Computed values

orthorhombic Co2Dy6Sn in Immm, no. 71; r2SCAN+rVV10; Wulff shape elongation: 1.06; equilibrium morphology flatness: 1.066; percentage of total facet area from the dominant form in the equilibrium morphology: 15 %; mean specific surface energy of the Wulff polyhedron: 1.33 J/m2; sphericity of the equilibrium crystal shape: 0.97
tetragonal Sb4Sc5Te in I4/m, no. 87; r2SCAN+rVV10; Wulff shape elongation: 1; equilibrium morphology flatness: 1.01; mean specific surface energy of the Wulff polyhedron: 0.689 J/m2; 5 nm particle formation energy: -1.036 eV atom⁻¹; sphericity of the equilibrium crystal shape: 0.81
rhombohedral La6O12Ta in R-3, no. 148; r2SCAN; Wulff shape elongation: 1.11; equilibrium morphology flatness: 1; percentage of total facet area from the dominant form in the equilibrium morphology: 75 %; mean specific surface energy of the Wulff polyhedron: 0.66 J/m2; 5 nm particle formation energy: -3.434 eV atom⁻¹; sphericity of the equilibrium crystal shape: 0.86
rhombohedral Ba3O9W2 in R-3c, no. 167; r2SCAN+rVV10; Wulff shape elongation: 1; equilibrium morphology flatness: 1.32; percentage of total facet area from the dominant form in the equilibrium morphology: 67 %; mean specific surface energy of the Wulff polyhedron: 0.68 J/m2; 5 nm particle formation energy: -2.895 eV atom⁻¹; sphericity of the equilibrium crystal shape: 0.89